First-principles data

NpZnCsSe3 (Cmcm) by r²SCAN+rVV10 => magnetisation 0.25 T
AgMgCsSe2 (Cmme) by N12 => calculated band gap 2.2 eV